When Pd7SbAs2 (I4/mmm) is calculated with r2SCAN meta-GGA, the bandwidth of hyperbolic dispersion is 0.08 eV and the interband ε2 averaged over 800–2500 nm is 42.

When Sc2PtSi2 (Immm) is calculated with r2SCAN meta-GGA, the bandwidth of hyperbolic dispersion is 0.00 eV and the interband ε2 averaged over 800–2500 nm is 25.

When ErFe2Ge2 (I4/mmm) is calculated with r2SCAN meta-GGA, the bandwidth of hyperbolic dispersion is 0.00 eV and the interband ε2 averaged over 800–2500 nm is 26.

We ran r2SCAN meta-GGA on CaIr2In9 (P6/mmm, No. 191) and found that its bandwidth of hyperbolic dispersion is 0.00 eV and its interband ε2 averaged over 800–2500 nm is 29.

When Sr2Cu3Zn5 (P-4m2, No. 115) is calculated with r2SCAN meta-GGA, the bandwidth of hyperbolic dispersion is 0.00 eV and the interband ε2 averaged over 800–2500 nm is 47.

We ran r2SCAN meta-GGA on Sc3Ir3Ge2B (P-62m) and found that its bandwidth of hyperbolic dispersion is 0.94 eV and its interband ε2 averaged over 800–2500 nm is 14.

When ZrVCo (Imma, No. 74) is calculated with r2SCAN meta-GGA, the bandwidth of hyperbolic dispersion is 0.00 eV and the interband ε2 averaged over 800–2500 nm is 48.

When Nd2Te5 (Cmcm) is calculated with r2SCAN+rVV10, the bandwidth of hyperbolic dispersion is 1.72 eV and the interband ε2 averaged over 800–2500 nm is 9.4.

We ran r2SCAN meta-GGA on LaCu2Al9 (I41/amd) and found that its bandwidth of hyperbolic dispersion is 0.00 eV and its interband ε2 averaged over 800–2500 nm is 98.

We ran r2SCAN+rVV10 on La4Sb3Te (I4/mmm) and found that its bandwidth of hyperbolic dispersion is 0.00 eV and its interband ε2 averaged over 800–2500 nm is 1.7.

When Sr2PtZn (Amm2, No. 38) is calculated with r2SCAN meta-GGA, the bandwidth of hyperbolic dispersion is 0.00 eV and the interband ε2 averaged over 800–2500 nm is 25.

We ran r2SCAN meta-GGA on LaMg3Zn (P21/m, No. 11) and found that its bandwidth of hyperbolic dispersion is 0.00 eV and its interband ε2 averaged over 800–2500 nm is 55.